Simulation summary

monoclinic Cs₂KCdF₆ (C2/m, #12), neutral missing fluorine atom (4-fold site), 30-site supercell | HSE03 | electronic DOS in a window of about ±0.4 eV centered on the Fermi energy: 0.464 states/eV per atom
NiGa2S4 (C2), at 300 K | r²SCAN | cubic anharmonic force as a percentage of the harmonic force at classical thermal displacements: 19 | 100 × τ_4ph⁻¹/τ_total⁻¹ for heat-carrying modes: 8 | tunnelling contribution as a percentage of thermal conductivity: 3
hexagonal WMo₃Se₈ (P6̄m2, #187), missing selenium atom, Wyck. 2h, x/a = 1/3, y/b = 2/3, z/c = 0.44, growth limit with the lowest defect E_f | r2SCAN+rVV10 with HSE06 band edges | defect formation energy with EF halfway between the VBM and CBM: 2.16 eV
monoclinic CaSb₂O₄ (C2/m, #12) | HSE06 | electronic dielectric constant: 4.17 | refractive index: 2.04 | birefringence magnitude: 0.235 | below-bandgap Fresnel reflectance: 0.117 | electronic dipole polarizability: 14.0 Å³ per formula unit
In2SnTeO8 (Cmmm) | r²SCAN | electron band mass: 0.23 mₑ
orthorhombic Ce₃ScO₄Br₄ (Amm2, #38) | r2SCAN+rVV10 | average net Bader charge per Ce atom: 2.06 e | average net Bader charge per Sc atom: 2.07 e | average net Bader charge per O atom: -1.33 e | average net Bader charge per Br atom: -0.74 e
Sr3ZnAl (Cmcm) | r2SCAN+rVV10 | CIE 1976 lightness: 79 | CIELAB a* (+ red, − green): 8 | b* coordinate in CIELAB colour space: -1 | C*: 8
C3NH5I, sheet, on the lattice of C3NH5Br | HSE06 | EA: 2.5 eV
Gd2OS2 (P21/c), (110) surface, 10.6 Å film | HISS | net spin moment: 2.8 Bohr magnetons per atom
monoclinic RuSbO₄ (P2/c, #13) | r²SCAN | heat of formation: -1.3 eV atom⁻¹
monoclinic SrZnC (C2/m, #12) | r²SCAN | interband ε2 at 3 eV: 3.3 | interband ε2 at 5 eV: 3.8
Y2MgTe4 (Fd-3m) | r2SCAN+rVV10 | bulk modulus: 45 GPa
half-Heusler TiCoSb (F-43m), +2.4% biaxial strain in the (001) plane, other dimensions held | PBE0 | theoretical smallest valence-to-conduction band gap at the same k-point: 3.108 eV
CsDyS2 (R-3m), at 300 K | r2SCAN+rVV10 | phonon thermal conductivity (κph): 4.0 W/(m K) | κ_lat without phonon-isotope scattering: 4.1 W/(m K) | κ_lat (grain size 100 nm): 2.8 W/(m K) | lattice thermal diffusivity αL: 2.9 mm²/s | heat capacity at constant volume (Cv): 1.37 MJ/(m³ K) | heat-capacity-weighted anharmonic phonon linewidth as a percentage of frequency: 1.7
orthorhombic InGaRhS₄ (Imma, #74) | r²SCAN | ħω_p: 2.26 eV | RMS Fermi velocity: 3.83 ×10⁵ m/s | bulk resistivity × electron mean free path: 38.3 ×10⁻¹⁶ Ω m² | minimum plasma energy ħω_p: 1.98 eV | Drude plasma energy (maximum over directions): 2.41 eV | ρλ product along the best axis: 32.5 ×10⁻¹⁶ Ω m²
amorphous SiO2/HfO2 with an oxide layer of 75% Dy and 25% Ba | r²SCAN (remark: a learned potential made the glass) | additional thickness: 2.69 angstrom | per-cation energy referenced to the corresponding crystalline oxide: -0.510 eV
EuMnFeCmO6 (F-43m) | r2SCAN+U | N(EF) with SOC: 0.47 per eV per atom
BiSbTe3 (R3m) | r2SCAN+rVV10 | exfoliation energy normalised by in-plane area: 19.2 meV Å⁻² | single-layer E_vac − E_VBM (E_vac − EF for a metal): 5.305 eV | net sheet magnetisation of a free-standing layer: 0 μB per nm² | theoretical minimum vertical gap of the isolated monolayer minus its band gap: 0.17 eV | theoretical band gap shift of the free-standing single layer relative to the bulk: 0.53 eV
orthorhombic LuB₃ (Cmmm, #65) | r²SCAN | mean atomic volume: 10 Å^3/atom
tetragonal V₃Se₂ (I4/mmm, #139), cell parameters taken from V₃Te₂ | r2SCAN+D3(BJ) | wavenumber of the lowest-lying optical phonon at the Brillouin zone centre (negative if imaginary): 29.74 1/cm
KNa2Au3As2 (R-3m) | HSE06 | lattice parameter along the a axis: 5.901 angstrom | unit-cell parameter c: 19.60 angstrom | mass per unit volume: 6.959 g/cc | mean nearest-neighbor separation: 2.786 angstrom | average nearest-neighbor distance around As (CN = 3): 2.518 angstrom
orthorhombic Sr₂Pt₂Ag (Immm, #71) | r²SCAN | Sr-4d N(EF) per eV per Sr atom: 0.25 | Pt-5d N(EF) per eV per Pt atom: 0.20 | Ag-4d N(EF) per eV per Ag atom: 0.053
orthorhombic SrAu₁₀Zn₂ (Fmmm, #69) | r²SCAN | ħω_p: 5.09 eV | RMS Fermi velocity: 8.20 ×10⁵ m/s | bulk resistivity × electron mean free path: 16.3 ×10⁻¹⁶ Ω m² | minimum plasma energy ħω_p: 4.80 eV | Drude plasma energy (maximum over directions): 5.47 eV | ρλ product along the best axis: 13.8 ×10⁻¹⁶ Ω m²
CuInAt4 (I-4) | r2SCAN+rVV10 | average Bader volume of Cu: 18.0 Å³ | average Bader volume of In: 24.2 Å³ | average Bader volume of At: 49.8 Å³
AuInSb (P4/nmm) | PBEsol | bulk modulus: 79 GPa
calcium monocarboaluminate (Ca₄Al₂(CO₃)(OH)₁₂·5H₂O) | r²SCAN | Kurtz–Perry effective second-harmonic generation coefficient dKP: 0.26 pm/V | d_max for E(2ω) ∥ E(ω): 0.52 pm/V | Miller's ratio: 0.076 pm/V
tetragonal Ti₄VBi₂ (I4/mcm, #140) | MACE-MPA-0 (machine-learned potential) (remark: without LO-TO splitting) | highest phonon wavenumber at q = 0 (without LO–TO splitting): 233 1/cm
monoclinic C₄H₄BrN₂O₃Rb (P2₁/c, #14) | r2SCAN+rVV10 | average net Bader charge per Rb atom: 0.89 e | average net Bader charge per C atom: 1.25 e | average net Bader charge per O atom: -1.24 e | average net Bader charge per N atom: -1.34 e | average net Bader charge per H atom: 0.32 e | average net Bader charge per Br atom: -0.77 e
monoclinic C₆H₅N₃O (P2₁/c, #14) | r2SCAN+rVV10 | E_hull: 166 meV/atom | cohesive energy: 5.19 eV atom⁻¹ | mass per unit volume: 1.57 g/cc
tetragonal MnFe₂Ni (I4/mmm, #139) | r²SCAN | Re(ε) at 633 nm: 4.3 | imaginary part of the dielectric constant at a wavelength of 633 nm: 29
tetragonal LaMn₄Si₂ (P4₂/mnm, #136) | r²SCAN | mean atomic volume: 17 Å^3/atom
LaVO4 (I41/a), started as I41/a | PBEsol | Hill shear modulus: 47.22 GPa | Hill Young's modulus EH: 127.0 GPa | relative total energy (I41/amd phase taken as zero): 25.45 meV/atom | νH: 0.344 | longitudinal wave speed cL in a polycrystal: 6.108 km/s